First-principles data

formula; space group; theory; result; measured
intermetallic Ca3AgAu4; P4/mmm; r²SCAN; "energy above hull (E_hull) 67 meV atom⁻¹; E_coh per atom 3.51 eV per atom; density of states at the Fermi level 0.38 per eV per atom; band-structure Sommerfeld coefficient γ_band 7.12 mJ/(mol K²); crystal density 9.63 g/cc; SOC-corrected formation energy -0.645 eV per atom"; -
Cu4Si; I4/m; r²SCAN; "energy above hull (E_hull) 32 meV atom⁻¹; E_coh per atom 4.10 eV per atom; density of states at the Fermi level 0.25 per eV per atom; band-structure Sommerfeld coefficient γ_band 2.90 mJ/(mol K²); crystal density 8.11 g/cc"; Cu4Si (phase not stated): density 7.53 g/cm³
Ba6As2PO; P21/c; r2SCAN+rVV10; "energy above hull (E_hull) 91 meV atom⁻¹; E_coh per atom 4.08 eV per atom; density of states at the Fermi level 0.32 per eV per atom; band-structure Sommerfeld coefficient γ_band 7.5 mJ/(mol K²); crystal density 4.95 g/cc"; -
lanthanum tin antimonide La4SnSb2; I-42d; r2SCAN+rVV10; "energy above hull (E_hull) 1 meV atom⁻¹; E_coh per atom 4.92 eV per atom; density of states at the Fermi level 1.09 per eV per atom; band-structure Sommerfeld coefficient γ_band 17.92 mJ/(mol K²); crystal density 6.65 g/cc; SOC-corrected formation energy -1.209 eV per atom"; -
CuCrSnTe4; Imma; r2SCAN+rVV10; "energy above hull (E_hull) 25 meV atom⁻¹; E_coh per atom 3.32 eV per atom; density of states at the Fermi level 0.22 per eV per atom; band-structure Sommerfeld coefficient γ_band 3.57 mJ/(mol K²); crystal density 6.46 g/cc; SOC-corrected formation energy -0.267 eV per atom"; -
intermetallic Zr5FePb3; P63/mcm; r²SCAN; "energy above hull (E_hull) 9 meV atom⁻¹; E_coh per atom 4.96 eV per atom; density of states at the Fermi level 0.62 per eV per atom; band-structure Sommerfeld coefficient γ_band 13.23 mJ/(mol K²); crystal density 9.52 g/cc; SOC-corrected formation energy -0.351 eV per atom"; -
HfZr3Fe4; P4/mmm; r²SCAN; "energy above hull (E_hull) 118 meV atom⁻¹; E_coh per atom 5.31 eV per atom; density of states at the Fermi level 0.41 per eV per atom; band-structure Sommerfeld coefficient γ_band 7.68 mJ/(mol K²); crystal density 8.79 g/cc; SOC-corrected formation energy -0.057 eV per atom"; -
BaCrNiAs2; I-4m2; r²SCAN; "energy above hull (E_hull) 0.0 meV atom⁻¹; E_coh per atom 3.96 eV per atom; density of states at the Fermi level 0.30 per eV per atom; band-structure Sommerfeld coefficient γ_band 3.55 mJ/(mol K²); crystal density 6.26 g/cc"; -
intermetallic Y3PdAg2; P4/mmm; r²SCAN; "energy above hull (E_hull) 14 meV atom⁻¹; E_coh per atom 4.21 eV per atom; density of states at the Fermi level 0.68 per eV per atom; band-structure Sommerfeld coefficient γ_band 9.60 mJ/(mol K²); crystal density 7.08 g/cc"; -
intermetallic LaRuSn3; I4mm; r²SCAN; "energy above hull (E_hull) 42 meV atom⁻¹; E_coh per atom 4.52 eV per atom; density of states at the Fermi level 0.40 per eV per atom; band-structure Sommerfeld coefficient γ_band 4.70 mJ/(mol K²); crystal density 7.87 g/cc; SOC-corrected formation energy -0.521 eV per atom"; -
ordered Hf0.5Ti0.5N; I41/amd; r²SCAN; "energy above hull (E_hull) 39 meV atom⁻¹; E_coh per atom 7.05 eV per atom; density of states at the Fermi level 0.38 per eV per atom; band-structure Sommerfeld coefficient γ_band 1.80 mJ/(mol K²); crystal density 9.91 g/cc; SOC-corrected formation energy -1.889 eV per atom"; -
V2FeNiIr2Al2; P-4m2; r²SCAN; "energy above hull (E_hull) 72 meV atom⁻¹; E_coh per atom 5.60 eV per atom; density of states at the Fermi level 0.68 per eV per atom; band-structure Sommerfeld coefficient γ_band 12.88 mJ/(mol K²); crystal density 10.44 g/cc; SOC-corrected formation energy -0.582 eV per atom"; -
SrAuZn2Al; Imm2; r²SCAN; "energy above hull (E_hull) 31 meV atom⁻¹; E_coh per atom 2.81 eV per atom; density of states at the Fermi level 0.49 per eV per atom; band-structure Sommerfeld coefficient γ_band 5.80 mJ/(mol K²); crystal density 7.07 g/cc; SOC-corrected formation energy -0.467 eV per atom"; -
Mg3Ir3Cu2B; P-62m; r²SCAN; "energy above hull (E_hull) 54 meV atom⁻¹; E_coh per atom 4.85 eV per atom; density of states at the Fermi level 0.37 per eV per atom; band-structure Sommerfeld coefficient γ_band 7.83 mJ/(mol K²); crystal density 10.95 g/cc; SOC-corrected formation energy -0.340 eV per atom"; -
intermetallic Sc2MgPd2Zn2; C2/m; r²SCAN; "energy above hull (E_hull) 39 meV atom⁻¹; E_coh per atom 3.60 eV per atom; density of states at the Fermi level 0.56 per eV per atom; band-structure Sommerfeld coefficient γ_band 9.24 mJ/(mol K²); crystal density 6.23 g/cc"; -
intermetallic Cr2Co3Ir3; Pm; r²SCAN; "energy above hull (E_hull) 64 meV atom⁻¹; E_coh per atom 5.41 eV per atom; density of states at the Fermi level 0.61 per eV per atom; band-structure Sommerfeld coefficient γ_band 11.52 mJ/(mol K²); crystal density 14 g/cc; SOC-corrected formation energy -0.093 eV per atom"; -
intermetallic BaPtAl; P4/nmm; r2SCAN+rVV10; "energy above hull (E_hull) 24 meV atom⁻¹; E_coh per atom 4.89 eV per atom; density of states at the Fermi level 0.62 per eV per atom; band-structure Sommerfeld coefficient γ_band 4.35 mJ/(mol K²); crystal density 7.59 g/cc; SOC-corrected formation energy -0.843 eV per atom"; -
intermetallic Hf3Pt12In; P4/mmm; r²SCAN; "energy above hull (E_hull) 0.0 meV atom⁻¹; E_coh per atom 6.60 eV per atom; density of states at the Fermi level 0.29 per eV per atom; band-structure Sommerfeld coefficient γ_band 11.0 mJ/(mol K²); crystal density 19.28 g/cc; SOC-corrected formation energy -0.967 eV per atom"; -
Ta2FeCoRh2Zn2; P-4m2; r²SCAN; "energy above hull (E_hull) 67 meV atom⁻¹; E_coh per atom 5.24 eV per atom; density of states at the Fermi level 0.41 per eV per atom; band-structure Sommerfeld coefficient γ_band 7.68 mJ/(mol K²); crystal density 12.19 g/cc; SOC-corrected formation energy -0.355 eV per atom"; -
intermetallic Ca2Mg3Ni2; C2/m; r²SCAN; "energy above hull (E_hull) 55 meV atom⁻¹; E_coh per atom 2.74 eV per atom; density of states at the Fermi level 0.57 per eV per atom; band-structure Sommerfeld coefficient γ_band 9.38 mJ/(mol K²); crystal density 2.99 g/cc"; -
intermetallic Y4Au10Cd3; Cmce; r²SCAN; "energy above hull (E_hull) 0.0 meV atom⁻¹; E_coh per atom 3.91 eV per atom; density of states at the Fermi level 0.43 per eV per atom; band-structure Sommerfeld coefficient γ_band 17.2 mJ/(mol K²); crystal density 12.7 g/cc; SOC-corrected formation energy -0.750 eV per atom"; -
intermetallic CaSc2Au3; P4/mmm; r²SCAN; "energy above hull (E_hull) 7 meV atom⁻¹; E_coh per atom 4.25 eV per atom; density of states at the Fermi level 0.60 per eV per atom; band-structure Sommerfeld coefficient γ_band 8.46 mJ/(mol K²); crystal density 9.65 g/cc; SOC-corrected formation energy -0.885 eV per atom"; -
nickel gold silicide Ni3AuSi6; R-3m; r²SCAN; "energy above hull (E_hull) 0.0 meV atom⁻¹; E_coh per atom 4.88 eV per atom; density of states at the Fermi level 0.15 per eV per atom; band-structure Sommerfeld coefficient γ_band 3.5 mJ/(mol K²); crystal density 6.59 g/cc; SOC-corrected formation energy -0.341 eV per atom"; -
Nb4GeB2As; P-6m2; r²SCAN; "energy above hull (E_hull) 63 meV atom⁻¹; E_coh per atom 6.29 eV per atom; density of states at the Fermi level 0.38 per eV per atom; band-structure Sommerfeld coefficient γ_band 7.20 mJ/(mol K²); crystal density 7.53 g/cc"; -
Mg2Ni12Si7; P-6; r²SCAN; "energy above hull (E_hull) 37 meV atom⁻¹; E_coh per atom 4.86 eV per atom; density of states at the Fermi level 0.46 per eV per atom; band-structure Sommerfeld coefficient γ_band 22.9 mJ/(mol K²); crystal density 6.22 g/cc"; -
intermetallic Mg6Pd5Sn; Immm; r²SCAN; "energy above hull (E_hull) 32 meV atom⁻¹; E_coh per atom 3.44 eV per atom; density of states at the Fermi level 0.32 per eV per atom; band-structure Sommerfeld coefficient γ_band 9.1 mJ/(mol K²); crystal density 6.60 g/cc; SOC-corrected formation energy -0.603 eV per atom"; -
titanium tin boride Ti10Sn6B; P-31m; r²SCAN; "energy above hull (E_hull) 0.0 meV atom⁻¹; E_coh per atom 4.75 eV per atom; density of states at the Fermi level 0.73 per eV per atom; band-structure Sommerfeld coefficient γ_band 29.2 mJ/(mol K²); crystal density 6.52 g/cc; SOC-corrected formation energy -0.479 eV per atom"; -
intermetallic Ta3W4Mo; P4/mmm; r²SCAN; "energy above hull (E_hull) 38 meV atom⁻¹; E_coh per atom 7.77 eV per atom; density of states at the Fermi level 0.46 per eV per atom; band-structure Sommerfeld coefficient γ_band 8.72 mJ/(mol K²); crystal density 17.26 g/cc; SOC-corrected formation energy -0.099 eV per atom"; -
Ti4AlC3; P63/mmc; r²SCAN; "energy above hull (E_hull) 0.0 meV atom⁻¹; E_coh per atom 6.56 eV per atom; density of states at the Fermi level 0.23 per eV per atom; band-structure Sommerfeld coefficient γ_band 4.40 mJ/(mol K²); crystal density 4.38 g/cc"; -
ordered TaW2.5Mo0.5; Pbam; r²SCAN; "energy above hull (E_hull) 13 meV atom⁻¹; E_coh per atom 7.77 eV per atom; density of states at the Fermi level 0.36 per eV per atom; band-structure Sommerfeld coefficient γ_band 3.40 mJ/(mol K²); crystal density 17.55 g/cc; SOC-corrected formation energy -0.099 eV per atom"; -
intermetallic La2Pt3Zn6; P-62m; r²SCAN; "energy above hull (E_hull) 55 meV atom⁻¹; E_coh per atom 3.77 eV per atom; density of states at the Fermi level 0.43 per eV per atom; band-structure Sommerfeld coefficient γ_band 11.0 mJ/(mol K²); crystal density 9.93 g/cc; SOC-corrected formation energy -0.683 eV per atom"; -
lanthanum nickel germanide LaNiGe2; Cmmm; r²SCAN; "energy above hull (E_hull) 63 meV atom⁻¹; E_coh per atom 4.83 eV per atom; density of states at the Fermi level 0.46 per eV per atom; band-structure Sommerfeld coefficient γ_band 4.36 mJ/(mol K²); crystal density 7.32 g/cc"; -